First-principles data

magnesium zirconium oxide MgZr2O5 (Cmcm), (110)-oriented surface, terminated by 2 O, with O beneath, from the bulk band edges | DFT-r2SCAN | VBM depth below vacuum 7.04 eV
AgTeO2(NO3) (Pbcn), (120)-oriented surface, terminated by half a layer of Ag2O4, with O, O, Te, O, N, N, O, Te, O, O, Ag2O4 and O beneath, from the bulk band edges | DFT-HSE06 | VBM depth below vacuum 6.98 eV
Pb3O2Se (Cmcm), (110) surface | r2SCAN+rVV10 | VBM depth below vacuum 4.34 eV
yttrium scandium nitride YSc4N5 (C2/m), (100)-oriented surface, 13.9 Å slab | DFT-PBEsol | VBM depth below vacuum 3.85 eV
Ba2Sr3Sb4 (P21/c), (010) surface, ending in Ba over Sr, from the bulk band edges | r2SCAN+rVV10 | VBM depth below vacuum 2.66 eV
rocksalt barium monoxide, (210)-oriented surface, BaO-terminated, with BaO beneath, from the bulk band edges | DFT-r2SCAN | VBM depth below vacuum 3.12 eV [measured: BaO (Fm-3m): surface ionisation energy = 5 eV (photoemission threshold)]
magnesium tantalum nitride MgTa2N4 (Cmcm), (001)-oriented surface, terminated by half a layer of MgN, with N beneath, from the bulk band edges | DFT-HSE06 | VBM depth below vacuum 6.40 eV
Mg2NF (I41/amd), (001) surface, ending in Mg over NF, from the bulk band edges | DFT-r2SCAN | VBM depth below vacuum 4.28 eV
PtVO4 (I41md), (110) surface, ending in 2 O over PtV, from the bulk band edges | DFT-r2SCAN | VBM depth below vacuum 6.52 eV
Sr3(BO3)P (P6_3/mmc), (11-20)-oriented surface | DFT-r2SCAN | VBM depth below vacuum 3.31 eV
strontium calcium titanium oxide Sr3CaTi4O12 (Pm), (010)-oriented surface | DFT-r2SCAN | VBM depth below vacuum 4.28 eV
alluaudite-type Na3In2(PO4)3, (010)-oriented surface, terminated by half a layer of Na2O4, with Na beneath, from the bulk band edges | DFT-r2SCAN | VBM depth below vacuum 7.15 eV